Calculated properties

According to r2SCAN+rVV10, Hf1 S6 Sn1 U1 (P-31c) has an average volume per atom of 24.3 Å3/atom.
According to r2SCAN+rVV10 with HSE06 band edges, a W-for-Nb substitution (W_Nb) in Ag1 Nb1 Rb2 S4 (Fddd) has a free-to-bound emission linewidth at 300 K (hole capture in charge state 0) of 0.33 eV.
At the HSE06 with spin–orbit coupling level, electron carriers in Ag1 Br2 Cs1 (Cmcm) shows a S at carrier concentration 1e+18 cm⁻³ and T = 300 K of -347 μV/K, a S at carrier concentration 1e+19 cm⁻³ and T = 300 K of -163 μV/K and a S at carrier concentration 1e+20 cm⁻³ and T = 300 K of -46 μV/K.
At the r2SCAN+U level, Na2CaVO(PO4)2 (Pnma) shows an absolute value of the nuclear quadrupole coupling constant of calcium of 3.37 MHz, a highest NQR transition frequency for Ca of 0.691 MHz, an electric field gradient Vzz at V of -3.23 ×10²¹ V/m², an EFG asymmetry (V) of 0.38, an absolute value of the nuclear quadrupole coupling constant of vanadium of 4.06 MHz and a highest NQR transition frequency for V of 0.858 MHz.
According to rev-vdW-DF2, Ru3 Se4 (R-3m) has a ρ of 7.777 g/cm³, a mean NN distance of 2.463 Å, a unit cell dimension a of 3.116 Å, a unit-cell edge length c of 47.17 Å and a mean distance d_avg of the 6 nearest atoms from the Ru site of 2.617 Å.
According to r²SCAN, Ba2 Mo1 O5 (I4mm) has a hull distance of 96 meV per atom, a cohesive energy of 5.72 eV per atom and a ρ of 5.10 g/cm³.
At the r2SCAN+U level, F6 Ni1 Pb1 Rb2 (Fm-3m) shows a minimum nickel–fluorine bond distance d_min of 2.01 Å, a minimum lead–fluorine bond distance d_min of 2.40 Å and a minimum rubidium–fluorine bond distance d_min of 3.13 Å.
According to HSE06 with spin–orbit coupling, free holes in Cu1 La1 S1 Sr1 Te2 (Cmcm) has a maximum PF/τ at 300 K of 5.4 ×10¹⁰ W/(m K² s), a maximum PF/τ at 600 K of 15 ×10¹⁰ W/(m K² s) and a maximum PF/τ at 900 K of 27 ×10¹⁰ W/(m K² s).
At the PET-OMat-S (machine-learned potential) level, In4 P4 Pb1 Se1 (R3m) shows an E_form of -0.20 eV per atom.
At the r2SCAN+rVV10 level, Bi2 Cl1 In1 S4 (C2/m) shows an electric field gradient Vzz at Bi of -19.9 ×10²¹ V/m², an EFG asymmetry (Bi) of 0.88, an absolute value of the nuclear quadrupole coupling constant of bismuth of 203 MHz, a highest NQR transition frequency for Bi of 31.6 MHz, an electric field gradient Vzz at In of -4.86 ×10²¹ V/m² and an EFG asymmetry (In) of 0.71.
According to r²SCAN, Bi1 K1 O7 Zn4 (P6_3mc) has a hull distance of 0.0 meV per atom, a cohesive energy of 3.75 eV per atom, a ρ of 6.02 g/cm³ and a heat of formation with spin-orbit effects included of -1.488 eV per atom.
At the r2SCAN+U level, Ba8 Mn8 O23 (Cm) shows an E_form of -2.54 eV per atom.